Simulation summary

Mg5Li3 (space group P3m1, #156); PET-OMat-S (machine-learned potential); unit cell volume 172.8 Å³; number of formula units Z 1
HgH (space group Fddd, #70); r2SCAN+rVV10; volume of the unit cell (32 atoms) 646.7 Å³; volume per atom 20.21 Å³
Ti3GaO (space group Cmcm); r2SCAN meta-GGA; volume of the conventional unit cell (Z = 4) 268.4 Å³
Al2Ru (space group I4/mmm, #139); rev-vdW-DF2; unit-cell volume 83.20 Å³; number of atoms in the cell 6; volume per atom 13.87 Å³
KSCN (space group Pm, #6); r2SCAN meta-GGA; cell volume V (Z = 1) 90.04 Å³
YPo (space group P63/mmc, #194); r2SCAN+SOC; unit cell volume 127.8 Å³; number of formula units Z 2
Sn2CaSe3 (space group P-3m1, #164); DFT (PBEsol); volume of the conventional unit cell 158.3 Å³; number of atoms in the cell 6
Al4Y2Ba6O15 (space group P2/c, #13); r2SCAN meta-GGA; unit cell volume (Z = 2) 850.0 Å³